MgTiMoP3O12 in #161 was studied in r2SCAN+U+rVV10, where its volume of the unit cell (hexagonal axes, Z = 6) equals 1338 Å³ and its volume per atom equals 12.39 Å³.
Mo2Hf2S3Te5 in #6 was studied in r2SCAN+D3(BJ), where its volume of the unit cell equals 301.7 Å³ and its number of formula units Z equals 1.
CdMg2GeO4 in #8 was studied in r2SCAN, where its volume of the unit cell equals 202.2 Å³, its number of formula units Z equals 2 and its volume per atom equals 12.64 Å³.
Within r2SCAN, Y2LaH6 in #189 is found to have a volume of the unit cell of 109.7 Å³, a number of formula units Z of 1 and a volume per atom of 12.19 Å³.
TaP2 in #2 was studied in PBEsol, where its volume of the unit cell (6 atoms) equals 93.47 Å³ and its volume per atom equals 15.58 Å³.
Na2Ga2SeS2 in C2/m was studied in r2SCAN, where its volume of the unit cell (28 atoms) equals 623.6 Å³.
Within r2SCAN, antiperovskite ZnCo3N is found to have a volume of the unit cell (Z = 1) of 51.55 Å³ and a volume per atom of 10.31 Å³.
Sb4SeS5 in P21/m was studied in vdW-DF-cx, where its volume of the unit cell equals 480.9 Å³ and its number of formula units Z equals 2.
Within PBEsol, Al2In2Sr in #44 is found to have a volume of the unit cell (Z = 2) of 248.7 Å³.
NiMoAs in #62 was studied in PBE, where its volume of the unit cell (12 atoms) equals 164.2 Å³.
AsNS2F6 in C2/m was studied in r2SCAN+D3(BJ), where its volume of the unit cell (20 atoms) equals 303.6 Å³ and its volume per atom equals 15.18 Å³.
Within r2SCAN, ZrK2Ge2O7 in #15 is found to have a volume of the unit cell of 695.0 Å³ and a number of atoms in the cell of 48.
Pb3MgSe2Te2 in R3m was studied in SevenNet-0 (machine-learned potential), where its volume of the unit cell (hexagonal axes, 24 atoms) equals 724.3 Å³.
Ta2MoSi6 in C222 was studied in r2SCAN, where its volume of the unit cell equals 253.3 Å³ and its number of formula units Z equals 2.
Within r2SCAN+U, trirutile-type V2LiF6 is found to have a volume of the unit cell (18 atoms) of 202.0 Å³ and a volume per atom of 11.22 Å³.
MgSiO3 in Pnma was studied in PBE, where its volume of the unit cell (20 atoms) equals 168.0 Å³.